Computed values

[r²SCAN+rVV10] Na(100) grown on Ba2ZrO4(001) (remark: this method failed a lab check: work of separation): work per unit area to separate the interface into two free surfaces = 0.647 J m⁻²
[HSE06+BSE] BiRhF6 (R-3): lowest dipole-allowed exciton energy = 3.315 eV
[r²SCAN+rVV10 with HSE06 band edges] GeAsSe (Pnna), antimony-for-selenium substitution: 300 K emission peak width (FWHM) for capture of a VBM hole by the -1 charge state = 0.20 eV
[r²SCAN+U] MgV2O2(PO4)2 (P1): stiffness coefficient c44 = 77.0 GPa, stiffness coefficient c55 = 59.1 GPa, stiffness coefficient c66 = 47.2 GPa, stiffness coefficient c14 = 13.2 GPa, stiffness coefficient c15 = 1.8 GPa, stiffness coefficient c16 = -3.8 GPa
[r²SCAN+U] Na6CrCl8 (I4/mmm): local magnetic moment on Cr = 3.50 Bohr magnetons
[HSE06 hybrid DFT] InGa6As3Sb4 (R3m) (remark: doubtful: it includes the strain energy of another functional's geometry): heat of formation = -0.28 eV/atom
[r2SCAN meta-GGA] IrAl2 (Fm-3m): mass density = 8.165 g/cc, average nearest-neighbor distance = 2.533 Å, lattice constant a = 5.851 Å, mean bond length between the Ir site and its 8 nearest neighbours = 2.533 Å
[HSE06 hybrid DFT] Fr3CsPt2H4 (Amm2), (100) plane strained biaxially by -1.5% (remark: without LO-TO splitting): highest Γ-point phonon frequency = 1971 cm-1
[r²SCAN+rVV10] KAcTe2 (P6_3/mmc): zz component of the Te electric-field-gradient tensor in its principal axis system = -0.028 ×10²¹ V/m², Te-site field-gradient asymmetry parameter = 0.00
[r2SCAN meta-GGA] WFe3Pt12 (P4/mmm): density of states at the Fermi level = 0.63 per eV per atom
[r²SCAN+rVV10] amorphous In0.51Si0.26Sn0.23O1.75 (remark: a learned potential made the glass): electronic dielectric constant ε_el = 3.71, static dielectric constant (electronic + ionic) = 11.9
[r2SCAN meta-GGA] Sn5Si (P-1): total magnetic moment per atom = 0.00 μB per atom